DFT results

DFT-PBEsol run on L12 LuPd3 finished: elastic constant C44 = 89.42 GPa, Poisson's ratio ν_H in the Hill approximation = 0.313, longitudinal sound speed in the polycrystalline material = 4.426 km s⁻¹, S-wave velocity of the polycrystalline material = 2.310 km s⁻¹, θ_D from elastic constants = 303.9 K
DFT-r2SCAN run on HgAlC2O6 [R-3] (remark: the magnetic order is undecided) finished: net spin moment = 0.00 μB per atom
r2SCAN+SOC run on Sn2In4Au3 [P-3m1], +0.75% uniaxial strain along [0001] finished: DOS near E_F (about ±0.2 eV) = 0.316 states/eV per atom
r2SCAN+rVV10 run on GaCaGeH [P3m1], (01-11) face (remark: may be polar) finished: specific surface energy = 1.12 J/m2
DFT-PBE run on Al3ScO6 [R-3], on the lattice of GaAl3O6 finished: calculated band gap = 5.37 eV
DFT-r2SCAN run on GaRu4Ta3 [Im-3m] finished: atomic volume = 15.2 Å3/atom
DFT-r2SCAN run on Mn4BaGeSe3 [Amm2] finished: largest atomic magnetic moment = 4.33 μB, magnetic polarization J = 0.91 T
DFT-PBEsol run on Fe2As [P4/nmm], (001) surface, 17.3 Å film finished: electron work function = 3.94 eV
SevenNet-0 (machine-learned potential) run on InAuPdAg [P3m1] finished: frequency of the lowest Γ-point optical mode (negative values denote imaginary frequencies) = 76.15 cm-1
r2SCAN+rVV10 run on TaHgS2 [Pbcm] finished: atomic volume = 21.5 Å3/atom
MS2 run on hcp elemental cadmium finished: DOS near E_F (about ±0.2 eV) = 0.215 states/eV per atom, average v_F = 14.46 10⁵ m/s
r2SCAN+rVV10 run on TiHf2CsTe2 [P4/mmm] finished: atomic volume = 26.1 Å3/atom
DFT-r2SCAN run on TaTiS2 [P-6m2] finished: heat of formation = -1.27 eV/atom
MACE-MPA-0 (machine-learned potential) run on HfCu3RbSe4 [P-43m] finished: heat of formation = -0.62 eV/atom
DFT-r2SCAN run on Rh8Mo5Mg7 [P4/mmm] finished: hyperbolic bandwidth = 0.00 eV, CIELAB chroma C*_ab = 4, lightness index L* = 80, CIE a* = 4, yellowness (b*) = 2, lowest plasma energy ħω_p over all polarisations = 2.09 eV
WC run on rock-salt sodium bromide finished: conduction-band effective mass = 0.31 m_e
DFT-r2SCAN run on AlVMn2 [Fm-3m] finished: shear modulus G = 82 GPa, Young's modulus E = 195 GPa
DFT-HSE06 run on Li7NaSe4 [P-43m] (remark: doubtful: it includes the strain energy of another functional's geometry) finished: ΔH_mix relative to Li2Se (Fm-3m) and Na2Se (Fm-3m) = 26.26 meV/atom
DFT-PBEsol run on NiAs-type SnPt finished: phonon resistivity ρ_ph perpendicular to c at T = 300 K = 6.136 μΩ·cm, phonon-limited resistivity along the c axis at 300 K = 14.18 μΩ·cm, λ_ep = 0.346, electronic MFP λ_e (T = 300 K) = 14.22 nm
DFT-r2SCAN run on KTlBi2S4 [P2/m] finished: conduction-band effective mass = 0.25 m_e
r2SCAN+rVV10, averaged at 300 K run on Ga2Se3 (gallium sesquiselenide) [R3m] finished: mean hole effective mass m_h* = 0.62 m_e
r2SCAN+rVV10 run on Pt2Ba [P6/mmm] finished: density = 11.49 g/cm³, decomposition energy ΔE_d (compound minus competing phases) = 71 meV/atom, cohesive energy E_c = 5.62 eV/atom, total DOS at the Fermi energy = 0.10 per eV per atom
DFT-r2SCAN run on BNO4 [I-4] (remark: doubtful) finished: orientationally averaged effective hole mass (harmonic average) = 2.673 m_e
DFT-r2SCAN run on Al3PAs2 [Imm2] finished: orientationally averaged effective hole mass (harmonic average) = 0.343 m_e
DFT-PBE run on PtTi3Si4 [Pm], neutral B at an interstitial site, 32-atom cell finished: DOS near E_F (about ±0.4 eV) = 0.522 states/eV per atom
DFT-r2SCAN run on Ag2KAsO4 [I-42m] finished: density = 5.35 g/cm³, decomposition energy ΔE_d (compound minus competing phases) = -17 meV/atom, cohesive energy E_c = 3.75 eV/atom
r2SCAN+rVV10 run on CaLiF3 [R3c] finished: density = 3.16 g/cm³, decomposition energy ΔE_d (compound minus competing phases) = 78 meV/atom, cohesive energy E_c = 5.08 eV/atom
DFT-r2SCAN run on ZnPmSbO [P4/nmm] finished: density = 7.06 g/cm³, decomposition energy ΔE_d (compound minus competing phases) = -34 meV/atom
DFT (LDA) run on Ti2CSn MAX phase [P63/mmc], -1% uniaxial strain along [0001] finished: DOS near E_F (about ±0.2 eV) = 0.439 states/eV per atom, energy relative to the unstrained structure = 1.213 meV/atom, stress along the uniaxial loading direction (positive for tension) = -2.590 GPa
DFT-PBEsol run on NbRh3 [Pm-3m] finished: incompressibility = 283 GPa
rev-vdW-DF2 run on Ge2TeSe [Pmc21], sheet, 1 layer finished: cleavage energy = 0.43 J/m2
r2SCAN+rVV10 run on CsMgFeSe3 [Cmcm] finished: net spin moment = 0.00 μB per atom